{"formula": "RbAu2AsS4", "sg": "I222", "xc": "r²SCAN", "cell volume V (16 atoms) [Å³]": 441.1}
{"formula": "InBNP", "sg": "P3m1", "xc": "PBE+D3", "cell volume V [Å³]": 67.26, "number of formula units Z": 1, "volume per atom [Å³]": 16.81}